formula; symmetry; theory; remark; result
Ta (110)/HfO2 (110) (polar orthorhombic hafnia type) interface; -; r2SCAN+rVV10 with HSE06 band edges; -; ΦBn 2.08 eV
C14H24O2; P21; r2SCAN+rVV10; -; "number of 2p electrons per carbon atom in filled states 3.0; occupied C 2p band center relative to the valence band maximum -4.18 eV; number of 1s electrons per hydrogen atom in filled states 0.7; occupied H 1s band center relative to the valence band maximum -4.56 eV; number of 2p electrons per oxygen atom in filled states 4.7; occupied O 2p band center relative to the valence band maximum -3.12 eV"
intermetallic Cu2MnIn; Fm-3m; RPBE; -; ΔHf 0.0 eV per atom
Mo2Al; I4/mmm; EAM (force field); "doubtful: it relaxed to a cell whose proportions differ from the given one's by over 8%; without LO-TO splitting"; ω_max(Γ) 278 cm^-1